Simulation summary

C7H8N4 (P21212); r²SCAN+rVV10; electron mass (along a) 1.6 m_e; electron mass (along b) 1.9 m_e; electron mass (along c) 2.4 m_e
GeSe (R$\bar{3}$m, rhombohedral); rVV10; lowest optical phonon at the zone centre (negative if imaginary) 53.00 cm⁻¹
Ru3WO8 (Immm); PET-OMAD-S (machine-learned potential); shear modulus (Hill average) 93.40 GPa; Young's modulus (Hill average) 249.9 GPa; highest zone-centre vibration of the computed cell 803.1 cm⁻¹; Poisson's ratio (Hill average) 0.338; longitudinal speed of sound in a polycrystal 6.898 km/s; transverse speed of sound in a polycrystal 3.415 km/s
Sn2GeSe3 (P3m1), neutral Se-on-Sn antisite (site 2 of 2), 24-atom cell, from the pure elements; r²SCAN (remark: doubtful: it includes the strain energy of another functional's geometry); defect formation energy 1.7 eV